First-principles data

* NbO7Y3 in Cmcm: MACE-MPA-0 (machine-learned potential) conventional cell volume (44 atoms) 598.7 Å³
* LaW2N3 in I4/mmm: DFT (r2SCAN) unit cell volume 335.0 Å³, number of formula units Z 4, volume per atom 13.96 Å³
* rock-salt thallium chloride: r²SCAN+rVV10 unit cell volume (8 atoms) 258.0 Å³
* O3SnZr in P4mm: MACE-MPA-0+D3(BJ) (machine-learned potential) cell volume V (5 atoms) 74.54 Å³
* L11 CuPt: EAM (force field) cell volume (hexagonal axes, Z = 3) 76.86 Å³
* alpha-hafnium: DFT (LDA) cell volume V (2 atoms) 41.76 Å³
* P3Sc4Se in Pm-3m: DFT (PBEsol) unit cell volume 147.2 Å³, number of atoms in the cell 8, volume per atom 18.40 Å³
* Ag4Ba2Ge3Sn in Amm2: hybrid DFT (HSE06) unit cell volume 483.1 Å³, number of formula units Z 2
* Cr3Mn2RuV2 in Pmmm: DFT (PBEsol) (remark: doubtful) unit cell volume 94.54 Å³, number of atoms in the cell 8, volume per atom 11.82 Å³
* GeSiTi in F222: PET-OMat-S (machine-learned potential) unit-cell volume (24 atoms) 363.9 Å³, volume per atom 15.16 Å³
* vacancy-ordered double perovskite rubidium hexachlorotellurate: PET-OMat-S (machine-learned potential) conventional cell volume (Z = 4) 1177 Å³
* Al2Au3Zn in P4/mmm: HISS unit cell volume 95.29 Å³, number of formula units Z 1
* AsBrCuGa in I212121: MACE-MPA-0 (machine-learned potential) unit cell volume (16 atoms) 396.5 Å³
* copper gallium sulfide in F-43m: DFT (r2SCAN) unit cell volume (Z = 16) 1200 Å³, volume per atom 18.76 Å³
* AlAu2Sr in R-3m: r²SCAN+SOC unit cell volume (hexagonal axes, Z = 3) 283.3 Å³
* Hf2O9Pb3Sn in Pm: rSCAN conventional cell volume (15 atoms) 210.2 Å³, volume per atom 14.01 Å³
* NbZn2In in P4/mmm: PET-MAD-S 1.6 (machine-learned potential) volume of the unit cell 66.89 Å³, number of formula units Z 1
* Cs16Ag7BiIn8Cl48 in Fm-3m: DFT (r2SCAN) unit-cell volume (Z = 4) 9494 Å³
* Be2Si2P3As in C2: DFT (r2SCAN) cell volume 275.4 Å³, number of formula units Z 2
* nickel pyrovanadate in C2/m: DFT (r2SCAN) cell volume (Z = 2) 256.4 Å³
* SiSBr2 in C2/m: DFT (LDA) unit cell volume (Z = 4) 397.9 Å³, volume per atom 24.87 Å³
* InKP2S7 in C2: DFT (r2SCAN) conventional cell volume 565.9 Å³, number of formula units Z 2
* CdMoTi2 in P4/mmm: DFT (PBEsol) unit cell volume (Z = 1) 67.05 Å³
* InSbSSe2 in P3m1: rev-vdW-DF2 cell volume 127.9 Å³, number of formula units Z 1
* Hf3NbPd8 in Immm: DFT (PBEsol) volume of the conventional unit cell (Z = 2) 390.2 Å³, volume per atom 16.26 Å³
* ilmenite-type calcium stannate: CAM-B3LYP conventional cell volume (hexagonal axes, Z = 6) 400.7 Å³, volume per atom 13.36 Å³
* VWMoSi6 in Fmm2: DFT (PBE) unit cell volume 482.2 Å³, number of atoms in the cell 36, volume per atom 13.39 Å³
* CsPa2S6 in P4/mmm: r²SCAN+rVV10 unit cell volume 287.6 Å³, number of formula units Z 1
* Fe2Ga3Ti3 in P-62m: hybrid DFT (HSE06) unit cell volume (Z = 1) 113.2 Å³, volume per atom 14.16 Å³
* Au2HgO4 in I41/a: DFT (PBEsol) volume of the unit cell (Z = 4) 367.3 Å³
* CdCuLa2 in Amm2: DFT (LDA) conventional cell volume 201.1 Å³, number of formula units Z 2
* Mn5SbAs4 in Immm: DFT (r2SCAN) unit cell volume (20 atoms) 375.5 Å³